DFT results

Compound, Space group, Case, Method, Remark, Result
Li2B10H10, #181, -, r2SCAN, -, elastic shear modulus 8.6 GPa; E 22.3 GPa; Poisson ratio 0.30; crystal density 1.05 g/cm^3; bulk modulus 17.8 GPa; universal anisotropy index A^U 0.60
TiAlGe, #63, -, r2SCAN, -, elastic shear modulus 84 GPa; E 203 GPa
CsYTiS4, #11, -, r2SCAN+rVV10, -, average Bader volume of Cs 38.9 Å3; average Bader volume of Y 15.0 Å3; average Bader volume of Ti 9.8 Å3; average Bader volume of S 32.9 Å3
HfV3O6, R-3, -, HSE06, "doubtful: a missing or small moment may come from starting with too little spin, or none", theoretical lowest direct bandgap 2.201 eV
AcCrPuO6, P-31c, -, r2SCAN, -, effective mass of conduction electrons within the a–b plane 48 m0; electron effective mass along c 43 m0
Ge3SiS8, #115, temperature: 300, r2SCAN+rVV10, -, "highest principal lattice thermal conductivity (LTC) at 300 K from an r2SCAN phonon BTE calculation 37.98 W/m-K; average LTC at 300 K excluding isotope scattering, from r2SCAN Boltzmann transport calculations 26.87 W/m-K; r2SCAN BTE 4ph share of heat-carrying phonon scattering at T = 300 K 8.0 %; Λ_50 at 300 K (phonon BTE, r2SCAN) 48.6 nm; lattice contribution to the thermal conductivity along a at 300 K (Boltzmann transport, r2SCAN functional) 37.98 W/m-K; lattice thermal conductivity along the b axis at 300 K (BTE, r2SCAN) 37.98 W/m-K"
Ba2Cu2P2Te2O13, C2/c, -, r2SCAN+U, -, average net Bader charge per Ba atom 1.69 e; average net Bader charge per Cu atom 1.27 e; average net Bader charge per P atom 3.85 e; average net Bader charge per Te atom 2.34 e; average net Bader charge per O atom -1.41 e
Ca3Cu4Sn4, Immm, -, r2SCAN, -, reflectivity (450 nm) 46 %; reflectivity (550 nm) 42 %; reflectivity (633 nm) 43 %; reflectivity (650 nm) 42 %
Rb3V5O14, #157, -, r2SCAN, -, average second-order on-site IFC of Rb atoms 33 N/m; average second-order on-site IFC of V atoms 685 N/m; average second-order on-site IFC of O atoms 247 N/m
AgInSn2Se6, #15, -, r2SCAN+rVV10, -, principal EFG component V_zz at the Sn site 5.46 ×10²¹ V/m²; asymmetry parameter of the electric field gradient at Sn 0.51
Lu2ZrO5, Cmcm, interstitial Lu, HSE06, -, ε(+3/+1) − E_v 4.63 eV; E_c − ε(+3/+1) 1.17 eV; ε(+1/0) − E_v 5.34 eV; donor ionization energy (+1/0) 0.46 eV
SrMgCu2Ga2, #164, -, r2SCAN, -, bulk modulus K 64 GPa